Simulation summary

Within PBEsol, BaHSBr (P63mc) is found to have a lowest zone-center optical phonon frequency (negative if imaginary) of 37.85 1/cm, a mean high-frequency relative permittivity of 3.439, a long-wavelength index of refraction (isotropic average) of 1.855 and an optical birefringence (extraordinary minus ordinary) of -0.082.